At the SCAN+rVV10 level, As2S5 (#43) shows a conventional cell volume (56 atoms) of 1537 Å³.
At the MACE-MPA-0 (machine-learned potential) level, BaSrPb2O6 (Imm2) shows a unit-cell volume (20 atoms) of 317.9 Å³ and a volume per atom of 15.90 Å³.
According to DFT (r2SCAN), Ba3MgHf6Ta2O21 (#193) has a unit cell volume of 935.2 Å³, a number of formula units Z of 2 and a volume per atom of 14.17 Å³.
According to DFT-PBEsol, TiNbCCl2 (#156) has a unit cell volume of 82.30 Å³, a number of atoms in the cell of 5 and a volume per atom of 16.46 Å³.
At the DFT (r2SCAN) level, Mn3Ni5 (#65) shows a cell volume V (16 atoms) of 183.8 Å³.
According to DFT (r2SCAN), InNbO4 (#15) has a conventional cell volume of 279.0 Å³ and a number of atoms in the cell of 24.
At the DFT-PBE level, InAl3P2As2 (Pmm2) shows a conventional cell volume of 187.7 Å³, a number of formula units Z of 1 and a volume per atom of 23.47 Å³.
At the BEEF-vdW level, RhAsS (#31) shows a unit cell volume of 104.7 Å³, a number of atoms in the cell of 6 and a volume per atom of 17.45 Å³.
At the r2SCAN+rVV10 level, LuMoN3 (#161) shows a unit-cell volume (hexagonal axes, 30 atoms) of 363.0 Å³.
According to DFT-PBEsol, CoCu6Al (#123) has a unit cell volume of 92.00 Å³ and a number of atoms in the cell of 8.
At the SevenNet-l3i5 (machine-learned potential) level, VMo2SiC4 (#156) (remark: doubtful: it relaxed to a cell whose proportions differ from the given one's by over 8%) shows a unit cell volume of 95.17 Å³ and a number of atoms in the cell of 8.
According to MACE-MPA-0 (machine-learned potential), LuBiTi2O6 (P4/mmm) has a cell volume V (10 atoms) of 118.9 Å³.